First-principles data

- Mn2Te2Se (R-3m): r2SCAN+rVV10 ε_1 at 633 nm -0.45, imaginary relative permittivity (2nk) at 633 nm 10
- C10H7F3N2O2 (P21): r2SCAN+rVV10 conduction-band effective mass 34.00 m₀
- orthorhombic perovskite gadolinium orthogallate, He at an interstitial site: r2SCAN meta-GGA binding energy of a single interstitial He atom -2.12 eV, relaxation volume of one He interstitial 5.0 Å^3, difference in total cell magnetic moment (with minus without one interstitial He atom) 0.00 μ_B
- ZrS2/MoTe2 vdW heterojunction: HSE06 with r2SCAN's spin-orbit shift (remark: unreliable, as it has next to no gap) calculated energy gap of MoTe2 1.37 eV, calculated energy gap of ZrS2 1.98 eV
- YZr2Rh3 intermetallic (P4/mmm): r2SCAN meta-GGA mean Y Bader volume 15.3 Å^3, mean Zr Bader volume 13.2 Å^3, mean Rh Bader volume 23.2 Å^3
- Rb2Te5 (C2/m): r2SCAN+rVV10 hole effective mass along [010] 0.20 m₀, m* of holes at 13° from the normal to (001) 0.46 m₀, valence-band hole effective mass at an angle of 13° to a 0.89 m₀
- NiZn2In (Cmcm): r2SCAN meta-GGA absorption cross section per unit volume of a small sphere in water from 400 to 700 nm 11 μm²/μm³, absorption cross section per unit volume of a small sphere in water from 700 to 1350 nm 3.8 μm²/μm³
- FeCoAlGe (iron cobalt aluminum germanide) (P4mm): r2SCAN + spin-orbit coupling magnetization due to electron spin 0.09 T
- Mg3Sb2O8 (R-3m): HSE06+BSE E_b (lowest direct exciton) 0.694 eV
- LaPd intermetallic (Cmcm): r2SCAN meta-GGA density of states at the Fermi level 0.71 per eV per atom
- LuBiO3 (R3c): r2SCAN meta-GGA upper limit of the phonon spectrum 633 cm-1, first moment of the normalized phonon density of states 270 cm-1, Debye temperature from the first moment of the phonon density of states 518 K, largest phonon band gap 29 cm-1, zero-point vibrational energy (ZPVE) 50.3 meV atom⁻¹, gravimetric heat capacity at constant volume (298 K) 0.243 kJ/(kg K)
- BaGdAgPo3 (Cmcm): r2SCAN+rVV10 5p orbital population per Ba atom (occupied states) 6.0, occupied Ba 5p band center relative to the valence band maximum -13.89 eV, 5d orbital population per Gd atom (occupied states) 1.9, occupied Gd 5d band center relative to the valence band maximum -2.64 eV, 4f orbital population per Gd atom (occupied states) 7.1, occupied Gd 4f band center relative to the valence band maximum -5.80 eV
- Y2ZnO4 (yttrium zinc oxide) (C2/m): r2SCAN meta-GGA static dielectric constant ε_0 16.0
- Ba2V2O7 (barium pyrovanadate) (P-1): r2SCAN meta-GGA single-crystal elastic constant C44 15.2 GPa, single-crystal elastic constant C55 26.7 GPa, single-crystal elastic constant C66 23.2 GPa, single-crystal elastic constant C14 7.0 GPa, single-crystal elastic constant C15 -11.8 GPa, single-crystal elastic constant C16 -3.6 GPa
- Mg3MoN4 (magnesium molybdenum nitride) (I-42m): HSE06 hybrid DFT calculated direct gap E_g^dir 3.92 eV, ρ_calc 3.65 g/cc, signed distance to the hull of all other phases (positive above) 40 meV atom⁻¹
- NaTlSe2 (sodium thallium selenide) (R-3m), with the lattice vectors of NaTlS2: N12-SX calculated VBM–CBM gap 0.62 eV
- ZrSnTe (zirconium tin telluride) (P4/nmm): r2SCAN+rVV10 ρ_calc 7.68 g/cc, signed distance to the hull of all other phases (positive above) -48 meV atom⁻¹, cohesive energy E_c 4.77 eV atom⁻¹, total DOS at the Fermi energy 0.22 per eV per atom [experiment: density 7.826 g/cm³ (tetragonal, calculated from X-ray cell)]
- Cs3UBr2Cl6 (C2/m): r2SCAN+U U-projected spin moment magnitude from a calculation with spin-orbit coupling 1.03 μ_B, total spin magnetic moment with spin-orbit coupling 0.93 μB per formula unit
- Hf2ZrGeO8 (I-42m): HSEsol V/N 10.6 Å3/atom
- LaIr5 (P6/mmm), 193Ir Mössbauer spectrum: r2SCAN meta-GGA average isomer shift relative to Ir metal 0.80 mm/s
- Ca3Ga2N4 (calcium gallium nitride) (C2/m): r2SCAN meta-GGA band center of the strongest IR absorption 300 cm-1, integrated intensity of the strongest infrared absorption band 2524 km/mol, total IR intensity 9027 km/mol, largest ω_LO among the polar modes 706 cm-1
- Hf4Zr5 intermetallic (I4/mmm): r2SCAN meta-GGA calculated VBM–CBM gap 0.00 eV
- L10 MnGa: DFT (PBEsol) current-weighted carrier mean free path ℓ (300 K) 8.7 nm, absolute spin polarisation of the current 0.0 %
- C30H28N2O4 (P-1): HSE06 hybrid DFT calculated VBM–CBM gap 3.53 eV